DFT results

Nb4SnC2 (Cmcm) / r2SCAN / ω_log (r2SCAN) 18.2 meV / London magnetic penetration depth of the defect-free crystal from r2SCAN 85 nm / intrinsic coherence length ξ_0 from r²SCAN 34 nm / relative width of the superconducting gap distribution on the Fermi surface (r2SCAN functional) 27 % / λ⟨ω²⟩ (r2SCAN) 617 meV²
Mo4TcGeB2 (#140) / r2SCAN / ω_log (r2SCAN) 15.6 meV / clean-limit London penetration depth 68 nm / intrinsic coherence length ξ_0 from r²SCAN 12 nm / relative width of the superconducting gap distribution on the Fermi surface (r2SCAN functional) 25 % / λ⟨ω²⟩ (r2SCAN) 638 meV²